## Sr3Ir2C (C2/c), (101) surface, ending in Sr over Ir
r²SCAN results
tensile surface stress averaged over directions: 1.5 N/m

## glassy Si–C–O (87 at.% Si, 6 at.% C and 7 at.% O, density 2.470 g/cm³)
r²SCAN+rVV10 results
remark: a learned potential made the glass; this method failed its lab check; its conductivities tend to be low
Allen-Feldman thermal conductivity (600 K): 0.796 W/(m K)

## CuTiF6 (P-1, #2)
r²SCAN results
net moment: 0.00 μB/atom

## Sr6Ca2Co5Fe3O24 (P1, #1)
r²SCAN+U results
volume: 11.2 Å³/atom

## BaCo2O4 (Pmmn)
HSE results
calculated band gap: 3.72 eV

## ZnGeN2 (I-42d), holes
r²SCAN + SOC results
highest power factor over relaxation time (with a coefficient of at least 100 microvolt per K, 300 K): 19 ×10¹⁰ W/(m K² s)

## K3MnO4 (I-42m, #121)
r²SCAN+U results
mean Bader basin volume (K): 20.7 Å³
mean Bader basin volume (Mn): 7.9 Å³
mean Bader basin volume (O): 19.0 Å³

## 2H delafossite AgCoO2, Co_i defect
r²SCAN with HSE06 band edges results
remark: further charges may be stable
transition level above valence band (+2/+1): 0.59 eV
transition level below conduction band (+2/+1): 2.17 eV
transition level above valence band (+1/0): 1.24 eV
transition level below conduction band (+1/0): 1.53 eV

## hexagonal HgO, +2% uniaxial strain parallel to [11-20]
rev-vdW-DF2 results
remark: doubtful: two programs disagree under rev-vdW-DF2
mean electron mass: 1.87 m_e

## LaCo2In5 (Immm, #71)
r²SCAN results
net moment: 0.00 μB/atom

## MgTa3Ru4 (I4/mmm, #139)
r²SCAN results
superconducting temperature at other mu star (0.10): 1.3 K
superconducting temperature at other mu star (0.16): 0.24 K

## tetragonal Sr2FeMoO6 (I4/m, #87), (100)-oriented surface, half a plane of O termination above half a plane of O and Sr2FeMoO2
r²SCAN results
moment within spheres of topmost atoms (Fe): 3.31 μB

## Ba2Cu (I4/mmm, #139)
r²SCAN+rVV10 results
states at the Fermi level per eV per atom of its element (Ba 5d): 0.83
states at the Fermi level per eV per atom of its element (Cu 3d): 0.058

## Ba2Ca2BiAsO (I4mm, #107)
r²SCAN+rVV10 results
shear modulus: 30.0 GPa
Young's modulus: 73.9 GPa
Poisson ratio: 0.23
density: 5.39 g/cm³
hydrostatic bulk modulus: 45.4 GPa
universal anisotropy index: 0.60

## InCrS2 (Cm)
r²SCAN results
largest spin moment within a sphere: 2.72 μB

## YCr2Si2 (I4/mmm, #139), j: 0.73, double counting: fixed, bands: r2scan, kelvin: 600
r²SCAN+DMFT at 600 K with J = 0.73 eV and a fixed double counting results
magnetic ions' share of the states at the poorer edge of the gap by DMFT, taken as 0 if there is no gap or a wide band sets it: 0.00 %